Compound; Theory; Remark; Result
Cmcm NbB(010) on Fddd RuGa2(111); r2SCAN+rVV10; this method failed a lab check: work of separation; W_sep 3.83 J m⁻²
CuInS2(110)/InS(100); r2SCAN+rVV10; -; "W_sep 0.47 J m⁻²; shortest interatomic distance across the interface 2.27 Å; interfacial dipole energy -0.26 eV"
TaC(100)/triclinic HfZrO4(001) [baddeleyite (001)]; r2SCAN+rVV10; this method failed a lab check: work of separation; W_sep 1.95 J m⁻²
MoO3(100)/La2TiO5(001); r2SCAN+rVV10; -; "W_sep 0.417 J m⁻²; shortest interatomic distance across the interface 2.46 Å; interfacial dipole energy 1.41 eV"
I4/mmm La2BiO2(103) on Fm-3m HfN(100); r2SCAN+rVV10; -; "W_sep 1.63 J m⁻²; shortest interatomic distance across the interface 2.01 Å; ΔΦ (film relative to the substrate) 1.30 eV"
InGaSb2(100) [zincblende (110)]/rhombohedral BaTiO3(11-20); r2SCAN+rVV10; -; "W_sep 0.60 J m⁻²; shortest interatomic distance across the interface 1.87 Å; interfacial dipole energy 0.69 eV"
Pd(110)/GeSe(001), lattice match 3; r2SCAN+rVV10; this method failed a lab check: work of separation; W_sep 2.85 J m⁻²
HoS(100)/NbIr3(100); r2SCAN+rVV10; -; "W_sep 3.52 J m⁻²; shortest interatomic distance across the interface 2.64 Å; ΔΦ (film relative to the substrate) -2.67 eV"
RuO2(100)/AlSb(110); r2SCAN+rVV10; this method failed a lab check: work of separation; W_sep 1.81 J m⁻²
Fm-3m ScS(100) on Cmcm InVO4(001); r2SCAN+rVV10; this method failed a lab check: work of separation; W_sep 1.93 J m⁻²
P21/m ZrSe3(001) on P-3m1 ZrSe2(0001); r2SCAN+rVV10; -; "W_sep 0.27 J m⁻²; shortest interatomic distance across the interface 3.52 Å; interfacial dipole energy -0.10 eV"
GeAsSe(001)/t-HfO2(001); r2SCAN+rVV10; -; "W_sep 0.46 J m⁻²; shortest interatomic distance across the interface 3.04 Å; interfacial dipole energy -0.89 eV"
rhombohedral Al2O3(01-12)/CdCN2(01-12); r2SCAN+rVV10; -; "W_sep 1.04 J m⁻²; shortest interatomic distance across the interface 1.98 Å; interfacial dipole energy 1.00 eV"
Ca2Ta2O7(100)/BaGeF6(10-10); r2SCAN+rVV10; -; "W_sep 0.71 J m⁻²; shortest interatomic distance across the interface 2.25 Å; interfacial dipole energy 1.17 eV"
cubic CdS(110)/LaCuOSe(102); r2SCAN+rVV10; -; "W_sep 0.814 J m⁻²; shortest interatomic distance across the interface 2.26 Å; interfacial dipole energy 0.971 eV"
Ba5Ta4O15(0001)/MgRh2O4(111); r2SCAN+rVV10; -; "W_sep 2.07 J m⁻²; shortest interatomic distance across the interface 2.00 Å; interfacial dipole energy -0.92 eV"